{"compound": "Cs2ZnCl4", "space_group": "I4/mmm", "method": "r²SCAN+D3(BJ)-ATM", "unit cell volume (14 atoms) [Å³]": 427.1}
{"compound": "orthorhombic HfSrO3", "space_group": "Imma", "method": "SevenNet-l3i5 (machine-learned potential)", "unit cell volume [Å³]": 278.3, "number of atoms in the cell": 20}
{"compound": "monoclinic MgSr5Ba6", "space_group": "C2/m", "method": "PET-OMat-S (machine-learned potential)", "unit cell volume (24 atoms) [Å³]": 1352, "volume per atom [Å³]": 56.34}
{"compound": "monoclinic Pt3Li2O7", "space_group": "C2/m", "method": "DFT (r2SCAN)", "unit cell volume [Å³]": 536.2, "number of atoms in the cell": 48}
{"compound": "tetragonal WO2Br2", "space_group": "P4/mmm", "method": "DFT (r2SCAN)", "unit cell volume [Å³]": 125.6, "number of formula units Z": 1, "volume per atom [Å³]": 25.12}
{"compound": "orthorhombic Pt2HfLa", "space_group": "Amm2", "method": "vdW-DF-C09", "unit cell volume (Z = 2) [Å³]": 168.3}